First-principles data

| Crystal | Symmetry | Functional | Result |
|---|---|---|---|
| Ba2Pd3ZnGa4 | P-4m2 | r²SCAN | Ba 5p electron count per atom (filled states) 5.9; E<sub>F</sub>-referenced center of mass of the occupied Ba 5p partial DOS -13.39 eV; Pd 4d electron count per atom (filled states) 9.4; E<sub>F</sub>-referenced center of mass of the occupied Pd 4d partial DOS -3.19 eV; Zn 3d electron count per atom (filled states) 10; E<sub>F</sub>-referenced center of mass of the occupied Zn 3d partial DOS -7.46 eV |
| Co<sub>2</sub>Rh<sub>3</sub>Pt<sub>3</sub> | Pmmm, #47 | r²SCAN | Co 3d electron count per atom (filled states) 7.5; E<sub>F</sub>-referenced center of mass of the occupied Co 3d partial DOS -2.97 eV; Rh 4d electron count per atom (filled states) 8.3; E<sub>F</sub>-referenced center of mass of the occupied Rh 4d partial DOS -2.88 eV; Pt 5d electron count per atom (filled states) 8.9; E<sub>F</sub>-referenced center of mass of the occupied Pt 5d partial DOS -3.82 eV |
| WMo2 | Fmmm | r²SCAN | W 5d electron count per atom (filled states) 4.9; E<sub>F</sub>-referenced center of mass of the occupied W 5d partial DOS -3.17 eV; Mo 4d electron count per atom (filled states) 5.2; E<sub>F</sub>-referenced center of mass of the occupied Mo 4d partial DOS -3.02 eV |
| YFe<sub>10</sub>Si<sub>2</sub> | Immm, #71 | r²SCAN | Y 4d electron count per atom (filled states) 2.4; E<sub>F</sub>-referenced center of mass of the occupied Y 4d partial DOS -2.62 eV; Fe 3d electron count per atom (filled states) 6.8; E<sub>F</sub>-referenced center of mass of the occupied Fe 3d partial DOS -2.54 eV; Si 3p electron count per atom (filled states) 3.3; E<sub>F</sub>-referenced center of mass of the occupied Si 3p partial DOS -4.18 eV |
| ScPdGa<sub>2</sub> | Pnma, #62 | r²SCAN | Sc 3d electron count per atom (filled states) 1.8; E<sub>F</sub>-referenced center of mass of the occupied Sc 3d partial DOS -1.94 eV; Pd 4d electron count per atom (filled states) 9.3; E<sub>F</sub>-referenced center of mass of the occupied Pd 4d partial DOS -3.46 eV; Ga 4s electron count per atom (filled states) 1.1; E<sub>F</sub>-referenced center of mass of the occupied Ga 4s partial DOS -6.80 eV |
| Er5Ni3Al3Ge4 | Pmmn | r²SCAN | Ge 4s electron count per atom (filled states) 1.3; E<sub>F</sub>-referenced center of mass of the occupied Ge 4s partial DOS -9.23 eV; Ge 4p electron count per atom (filled states) 3.1; E<sub>F</sub>-referenced center of mass of the occupied Ge 4p partial DOS -3.16 eV |
| ZnGa<sub>3</sub>ON<sub>3</sub> | P1, #1 | r²SCAN | Zn 3d electron count per atom (filled states) 9.9; mean energy of the filled zinc 3d states measured from the valence band edge -5.96 eV; Ga 4s electron count per atom (filled states) 0.7; mean energy of the filled gallium 4s states measured from the valence band edge -7.57 eV; Ga 4p electron count per atom (filled states) 0.9; mean energy of the filled gallium 4p states measured from the valence band edge -4.57 eV |
| Sb(SeO<sub>3</sub>)<sub>2</sub> | R3, #146 | r2SCAN+rVV10 | O 2p electron count per atom (filled states) 4.7; E<sub>F</sub>-referenced center of mass of the occupied O 2p partial DOS -4.62 eV |
| Y<sub>2</sub>Pt<sub>9</sub>In | P4/mmm, #123 | r²SCAN | In 5p electron count per atom (filled states) 2.0; E<sub>F</sub>-referenced center of mass of the occupied In 5p partial DOS -4.75 eV |
| La<sub>3</sub>Ni<sub>4</sub>Si<sub>4</sub> | Immm, #71 | r²SCAN | Si 3p electron count per atom (filled states) 3.1; E<sub>F</sub>-referenced center of mass of the occupied Si 3p partial DOS -2.79 eV |
| Zr<sub>5</sub>AgIn<sub>3</sub> | P6<sub>3</sub>/mcm, #193 | r²SCAN | In 5p electron count per atom (filled states) 2.5; E<sub>F</sub>-referenced center of mass of the occupied In 5p partial DOS -1.92 eV |
| La<sub>4</sub>Cu<sub>2</sub>In<sub>5</sub> | P2/m, #10 | r²SCAN | In 5s electron count per atom (filled states) 1.2; E<sub>F</sub>-referenced center of mass of the occupied In 5s partial DOS -5.31 eV; In 5p electron count per atom (filled states) 2.0; E<sub>F</sub>-referenced center of mass of the occupied In 5p partial DOS -1.92 eV |